At the r2SCAN level, Y2AuAl2 (space group P4/mbm) shows a plasma frequency of 2.85 eV, a rms Fermi velocity of 3.20 ×10⁵ m/s, a resistivity times mean free path of 20.5 ×10⁻¹⁶ Ω m², a lowest plasma frequency of 2.77 eV, a highest plasma frequency of 3.01 eV and a resistivity times mean free path along best axis of 17.2 ×10⁻¹⁶ Ω m².
According to r2SCAN+U, LiCaCrF6 (space group P312) has a net magnetic moment of 0.33 μB/atom.
According to r2SCAN, Sr2Ga3Al4Ge (space group P-4m2) has a permittivity at 633 nm (ε1) of 8.1 and a permittivity at 633 nm (ε2) of 27.
At the MACE-MPA-0 (machine-learned potential) level, Ge2O3 (space group P21/c) shows a volume of 11.6 Å³/atom.
According to r2SCAN+U, Ca2MnAl2Si3O12(OH) (space group P21/m) has an elastic constant (C11) of 225 GPa, an elastic constant (C12) of 93.7 GPa, an elastic constant (C13) of 64.2 GPa, an elastic constant (C22) of 256 GPa, an elastic constant (C23) of 69.0 GPa and an elastic constant (C33) of 224 GPa.
At the r2SCAN level, double perovskite NaLa2OsO6 shows a largest spin moment within a sphere of 1.36 μB and a best other order less best altermagnet of -0.5 meV per magnetic atom.
At the r2SCAN+U level, Er2Cu(SO4)2(TeO3)2 (space group P-1) shows a field gradient Vzz (S) of -1.72 ×10²¹ V/m², a field gradient's asymmetry (S) of 0.84, a quadrupole coupling size (S) of 2.89 MHz and a highest NQR line (S) of 1.61 MHz.
According to r2SCAN+rVV10, BaPbSn (space group Pnma) has a calculated least direct gap of 0.35 eV.